Formula  Symmetry  Theory  Result
Li$_{2}$CeSnCl$_{8}$  P$\bar{1}$  r2SCAN+rVV10  mean net atomic charge of Li from Bader analysis 0.90 e; mean net atomic charge of Ce from Bader analysis 2.20 e; mean net atomic charge of Sn from Bader analysis 1.41 e; mean net atomic charge of Cl from Bader analysis -0.68 e
K$_{4}$BiF  Cmcm  r2SCAN+rVV10  mean net atomic charge of K from Bader analysis 0.74 e; mean net atomic charge of Bi from Bader analysis -2.06 e; mean net atomic charge of F from Bader analysis -0.89 e